Computed values

With r²SCAN+rVV10, we obtain for C20H34N4O8Pd (P-1) a nitrogen 2p occupation number per atom of 2.5, an occupied N 2p band centre relative to the VBM of -6.56 eV, a hydrogen 1s occupation number per atom of 0.7, an occupied H 1s band centre relative to the VBM of -4.89 eV, a palladium 4d occupation number per atom of 8.6 and an occupied Pd 4d band centre relative to the VBM of -1.38 eV.
Calculations on Nb2WPd (Cmmm) with r2SCAN meta-GGA yield a niobium 4d occupation number per atom of 4.2, a Nb 4d-band center vs. EF (occupied states) of -2.27 eV, a tungsten 5d occupation number per atom of 4.9, a W 5d-band center vs. EF (occupied states) of -2.50 eV, a palladium 4d occupation number per atom of 9.2 and a Pd 4d-band center vs. EF (occupied states) of -3.50 eV.
Calculations on Li2MnNpCl8 (P2/m) with r²SCAN+U yield a manganese 3d occupation number per atom of 5.2, an occupied Mn 3d band centre relative to the VBM of -2.76 eV, a neptunium 6d occupation number per atom of 2.1, a neptunium 5f occupation number per atom of 3.8, an occupied Np 5f band centre relative to the VBM of -1.48 eV and a chlorine 3p occupation number per atom of 5.5.
Calculations on Rb3TlCe3Se8 (R-3m) with r²SCAN+rVV10 yield a cerium 4f occupation number per atom of 1.1, a Ce 4f-band center vs. EF (occupied states) of -0.57 eV, a selenium 4p occupation number per atom of 4.7 and a Se 4p-band center vs. EF (occupied states) of -2.04 eV.
Calculations on BaYAu2Ge2 (P-3m1) with r2SCAN meta-GGA yield a barium 5p occupation number per atom of 6.0, a Ba 5p-band center vs. EF (occupied states) of -13.63 eV, an yttrium 4d occupation number per atom of 2.1, an Y 4d-band center vs. EF (occupied states) of -2.98 eV, a gold 5d occupation number per atom of 9.6 and an Au 5d-band center vs. EF (occupied states) of -4.94 eV.
With r2SCAN meta-GGA, we obtain for YGaO3 (C2/c) an yttrium 4d occupation number per atom of 1.1, an occupied Y 4d band centre relative to the VBM of -2.38 eV, a gallium 4s occupation number per atom of 0.5, an occupied Ga 4s band centre relative to the VBM of -5.28 eV, a gallium 4p occupation number per atom of 0.8 and an occupied Ga 4p band centre relative to the VBM of -3.02 eV.
Calculations on Ti6Ir5Zn (C2/m) with r2SCAN meta-GGA yield a titanium 3d occupation number per atom of 2.9, a Ti 3d-band center vs. EF (occupied states) of -2.62 eV, an iridium 5d occupation number per atom of 8.0, an Ir 5d-band center vs. EF (occupied states) of -3.67 eV, a zinc 3d occupation number per atom of 9.9 and a Zn 3d-band center vs. EF (occupied states) of -7.57 eV.
With r2SCAN meta-GGA, we obtain for BaFeN2 (Cmce) a barium 5p occupation number per atom of 5.9, an occupied Ba 5p band centre relative to the VBM of -13.04 eV, an iron 3d occupation number per atom of 6.2, an occupied Fe 3d band centre relative to the VBM of -3.58 eV, a nitrogen 2p occupation number per atom of 4.3 and an occupied N 2p band centre relative to the VBM of -3.62 eV.
Calculations on RbYGeSe3 (P21/m) with r²SCAN+rVV10 yield a rubidium 4p occupation number per atom of 6.0, an occupied Rb 4p band centre relative to the VBM of -11.02 eV, an yttrium 4d occupation number per atom of 1.8, a germanium 4s occupation number per atom of 1.7, an occupied Ge 4s band centre relative to the VBM of -7.21 eV and a germanium 4p occupation number per atom of 2.2.
With r²SCAN+U+rVV10, we obtain for CsAgCuCl4 (P21/m) a cesium 5p occupation number per atom of 6.0, an occupied Cs 5p band centre relative to the VBM of -6.88 eV, a silver 4d occupation number per atom of 9.8, an occupied Ag 4d band centre relative to the VBM of -2.20 eV, a copper 3d occupation number per atom of 9.4 and an occupied Cu 3d band centre relative to the VBM of -3.67 eV.
Calculations on Ni4IrPd (P4/mmm) with r2SCAN meta-GGA yield a nickel 3d occupation number per atom of 8.8, a Ni 3d-band center vs. EF (occupied states) of -2.18 eV, an iridium 5d occupation number per atom of 8.0, an Ir 5d-band center vs. EF (occupied states) of -3.60 eV, a palladium 4d occupation number per atom of 9.3 and a Pd 4d-band center vs. EF (occupied states) of -3.35 eV.
Calculations on KCoIrCl6 (C2) with r²SCAN+U+rVV10 yield a chlorine 3p occupation number per atom of 5.5 and an occupied Cl 3p band centre relative to the VBM of -3.24 eV.
Calculations on BaPbSn (P3m1) with r2SCAN meta-GGA yield a tin 5s occupation number per atom of 1.6, an occupied Sn 5s band centre relative to the VBM of -7.20 eV, a tin 5p occupation number per atom of 3.1 and an occupied Sn 5p band centre relative to the VBM of -2.20 eV.
With r2SCAN meta-GGA, we obtain for HfTi2AlC (P4/mmm) a hafnium 5d occupation number per atom of 3.1, a Hf 5d-band center vs. EF (occupied states) of -2.75 eV, a titanium 3d occupation number per atom of 2.8, a Ti 3d-band center vs. EF (occupied states) of -2.12 eV, an aluminum 3p occupation number per atom of 2.5 and an Al 3p-band center vs. EF (occupied states) of -2.52 eV.
Calculations on Hf2Ni9Te (P4/mmm) with r2SCAN meta-GGA yield a hafnium 5d occupation number per atom of 3.2, a Hf 5d-band center vs. EF (occupied states) of -3.35 eV, a nickel 3d occupation number per atom of 8.9, a Ni 3d-band center vs. EF (occupied states) of -2.07 eV, a tellurium 5s occupation number per atom of 1.7 and a Te 5s-band center vs. EF (occupied states) of -13.54 eV.
With r2SCAN meta-GGA, we obtain for Y2Ni4ZnSi3 (P-4m2) a silicon 3p occupation number per atom of 3.2 and a Si 3p-band center vs. EF (occupied states) of -3.40 eV.
With r2SCAN meta-GGA, we obtain for TiCoIrIn (F-43m) an indium 5s occupation number per atom of 1.2, an In 5s-band center vs. EF (occupied states) of -7.07 eV, an indium 5p occupation number per atom of 2.6 and an In 5p-band center vs. EF (occupied states) of -3.70 eV.
Calculations on SrPdGa2Ge (Imm2) with r2SCAN meta-GGA yield a palladium 4d occupation number per atom of 9.4, a Pd 4d-band center vs. EF (occupied states) of -3.12 eV, a gallium 4s occupation number per atom of 1.1, a Ga 4s-band center vs. EF (occupied states) of -6.80 eV, a gallium 4p occupation number per atom of 2.3 and a Ga 4p-band center vs. EF (occupied states) of -3.32 eV.
With r²SCAN+U, we obtain for CsPu2F7 (Cmmm) a fluorine 2p occupation number per atom of 5.5 and an occupied F 2p band centre relative to the VBM of -5.19 eV.
With r2SCAN meta-GGA, we obtain for La6Ru2Zn (C2/m) a zinc 3d occupation number per atom of 9.9 and a Zn 3d-band center vs. EF (occupied states) of -7.07 eV.
Calculations on Y2PdCu3 (Fmmm) with r2SCAN meta-GGA yield an yttrium 4d occupation number per atom of 2.1, an Y 4d-band center vs. EF (occupied states) of -2.46 eV, a palladium 4d occupation number per atom of 9.4, a Pd 4d-band center vs. EF (occupied states) of -3.38 eV, a copper 3d occupation number per atom of 9.7 and a Cu 3d-band center vs. EF (occupied states) of -3.14 eV.
Calculations on alpha-lithium uranyl phosphate (P-1) with r2SCAN meta-GGA yield a uranium 6d occupation number per atom of 1.7, an occupied U 6d band centre relative to the VBM of -3.41 eV, a uranium 5f occupation number per atom of 2.6, an occupied U 5f band centre relative to the VBM of -1.69 eV, a phosphorus 3p occupation number per atom of 1.0 and an occupied P 3p band centre relative to the VBM of -4.93 eV.
With r2SCAN meta-GGA, we obtain for Ti2Cu2Ga3 (Cmcm) a gallium 4p occupation number per atom of 2.4 and a Ga 4p-band center vs. EF (occupied states) of -3.44 eV.
With r2SCAN meta-GGA, we obtain for CaMg7Cu5 (Imm2) a copper 3d occupation number per atom of 9.8 and a Cu 3d-band center vs. EF (occupied states) of -3.06 eV.